## tetragonal Ba₄Zr₃O₁₀ (I4/mmm), vacant Zr site, 4e (0, 0, 0.14)
r2SCAN with HSE06 band edges results
remark: further charges may be stable
emission width at 300 K (electron capture at charge -3): 0.53 eV

## cubic ordered Mg₀.₇₅Cd₀.₂₅Te (P-43m), vacant Te site
r2SCAN+rVV10 with HSE06 band edges results
emission width at 300 K (hole capture at charge +1): 0.54 eV

## triclinic CuTiPSe₅ (P-1), H interstitial
r2SCAN+rVV10 with HSE06 band edges results
emission width at 300 K (hole capture at charge 0): 0.23 eV

## monoclinic SnGeS₃ (P2₁/c), Fe-for-Ge substitution
r2SCAN+rVV10 with HSE06 band edges results
remark: further charges may be stable
emission width at 300 K (hole capture at charge -2): 0.31 eV

## tetragonal MgGa₂SiN₄ (I-42m), vacant Ga site
r2SCAN with HSE06 band edges results
emission width at 300 K (electron capture at charge -2): 0.55 eV

## monoclinic TiSi₂O₆ (C2/c), Al-for-Ti substitution
r2SCAN with HSE06 band edges results
emission width at 300 K (electron capture at charge 0): 0.82 eV

## 8H-SiC, Al-for-Si substitution, 2b site (1/3, 2/3, 0.75)
HSE06 results
remark: further charges may be stable
emission width at 300 K (electron capture at charge 0): 0.43 eV

## orthorhombic ScVO₄ (Cmcm), vacant Sc site
r2SCAN with HSE06 band edges results
remark: further charges may be stable
emission width at 300 K (electron capture at charge -2): 0.76 eV

## Tm3B5O12 (Pmna), B vacancy, site 8i at 0.2 0.47 0.15
r2SCAN with HSE06 band edges results
emission width at 300 K (electron capture at charge -2): 0.69 eV

## β-GeS₂, Sm-for-Ge substitution, 4e (0.17, 0.69, 0.78)
r2SCAN+rVV10 with HSE06 band edges results
emission width at 300 K (electron capture at charge 0): 0.44 eV

## ThNI (P4/nmm), interstitial N
r2SCAN+rVV10 with HSE06 band edges results
emission width at 300 K (electron capture at charge 0): 0.55 eV

## trigonal K₂TeO₃ (P-3), Nb-for-Te substitution
r2SCAN with HSE06 band edges results
emission width at 300 K (hole capture at charge 0): 0.93 eV

## HoTaO4 (C2/c), Zr on Ho's site
r2SCAN with HSE06 band edges results
emission width at 300 K (hole capture at charge 0): 0.66 eV

## delafossite CuScO2 (R-3m), O vacancy
r2SCAN with HSE06 band edges results
remark: further charges may be stable
emission width at 300 K (electron capture at charge +1): 0.43 eV